{"formula": "SrGa2P2", "sg": "R-3m, no. 166", "xc": "optB88-vdW", "cell volume (hexagonal axes) [Å³]": 342.0, "number of formula units Z": 3}
{"formula": "Mn2Ni3Si3", "sg": "P21/m", "xc": "r2SCAN meta-GGA", "cell volume (64 atoms) [Å³]": 765.4, "volume per atom [Å³]": 11.96}
{"formula": "Rh5AgP", "sg": "P4/mmm, no. 123", "xc": "r2SCAN meta-GGA", "cell volume [Å³]": 100.9, "number of atoms in the cell": 7}
{"formula": "Nb4RhPt3", "sg": "P4/mmm, no. 123", "xc": "PET-OMAD-S (machine-learned potential)", "cell volume [Å³]": 125.4, "number of atoms in the cell": 8}
{"formula": "MnFe2Pd", "sg": "P4/mmm, no. 123", "xc": "r2SCAN meta-GGA", "cell volume (16 atoms) [Å³]": 212.8}
{"formula": "In4PBiSb2", "sg": "Amm2, no. 38", "xc": "DFT (PBEsol)", "cell volume (16 atoms) [Å³]": 526.7}
{"formula": "HgPd4F12", "sg": "I4/mmm, no. 139", "xc": "r2SCAN meta-GGA", "cell volume (34 atoms) [Å³]": 516.1, "volume per atom [Å³]": 15.18}
{"formula": "CdZn3O4", "sg": "I-42m, no. 121", "xc": "r2SCAN meta-GGA", "cell volume [Å³]": 206.1, "number of atoms in the cell": 16, "volume per atom [Å³]": 12.88}
{"formula": "InAgO", "sg": "Cmme, no. 67", "xc": "MACE-MPA-0 (machine-learned potential)", "cell volume [Å³]": 243.7, "number of formula units Z": 4, "volume per atom [Å³]": 20.31}
{"formula": "LaZnN", "sg": "P4_2/mmc, no. 131", "xc": "MACE-MPA-0 (machine-learned potential)", "cell volume [Å³]": 107.0, "number of atoms in the cell": 6}
{"formula": "ZrRhAu2", "sg": "I-4m2, no. 119", "xc": "r2SCAN meta-GGA", "cell volume [Å³]": 136.2, "number of atoms in the cell": 8, "volume per atom [Å³]": 17.03}
{"formula": "TaWCo6", "sg": "P-6m2, no. 187", "xc": "DFT (PBEsol)", "cell volume [Å³]": 90.46, "number of formula units Z": 1, "volume per atom [Å³]": 11.31}
{"formula": "NaCuO2", "sg": "Pnma, no. 62", "xc": "r2SCAN+U", "cell volume [Å³]": 179.5, "number of formula units Z": 4, "volume per atom [Å³]": 11.22}
{"formula": "Ba3In2O4S2", "sg": "I4/mmm", "xc": "SevenNet-0 (machine-learned potential)", "cell volume (22 atoms) [Å³]": 456.1}
{"formula": "AlSn4", "sg": "P2/c, no. 13", "xc": "r2SCAN meta-GGA", "cell volume [Å³]": 261.8, "number of formula units Z": 2}
{"formula": "MnFeGe2", "sg": "P2_1, no. 4", "xc": "r2SCAN meta-GGA", "cell volume [Å³]": 108.8, "number of formula units Z": 2, "volume per atom [Å³]": 13.60}